Simulation summary

HSE predicts that MgZnGaS3Cl (No. 7) has a cell volume (28 atoms) of 620.5 Å³ and a volume per atom of 22.16 Å³.
optB86b-vdW predicts that FrCsAt2 (No. 123) has a unit cell volume of 203.6 Å³ and a number of formula units Z of 1.